First-principles data

monoclinic Ca$_{3}$Y$_{2}$TaN$_{6}$ [C2/m] / r²SCAN / E above hull: 76 meV atom⁻¹ / atomization energy per atom: 5.74 eV per atom / electronic density of states at the Fermi level N(E$_{F}$): 0.56 per eV per atom / bare Sommerfeld coefficient: 16.0 mJ/(mol K²) / mass density: 5.61 g/cm³ / ΔE$_{f}$ with SOC: -1.471 eV per atom
monoclinic Zr$_{3}$TiN [C2/m] / r²SCAN / E above hull: 76 meV atom⁻¹ / atomization energy per atom: 6.09 eV per atom / electronic density of states at the Fermi level N(E$_{F}$): 0.72 per eV per atom / bare Sommerfeld coefficient: 8.50 mJ/(mol K²) / mass density: 6.04 g/cm³
orthorhombic TiTaNbW [Cmm2] / r²SCAN / E above hull: 68 meV atom⁻¹ / atomization energy per atom: 6.75 eV per atom / electronic density of states at the Fermi level N(E$_{F}$): 1.21 per eV per atom / bare Sommerfeld coefficient: 11.44 mJ/(mol K²) / mass density: 12.24 g/cm³ / ΔE$_{f}$ with SOC: 0.016 eV per atom
tetragonal CaSc$_{2}$Ag$_{3}$ [P4/mmm] / r²SCAN / E above hull: 16 meV atom⁻¹ / atomization energy per atom: 3.39 eV per atom / electronic density of states at the Fermi level N(E$_{F}$): 0.71 per eV per atom / bare Sommerfeld coefficient: 10.08 mJ/(mol K²) / mass density: 5.85 g/cm³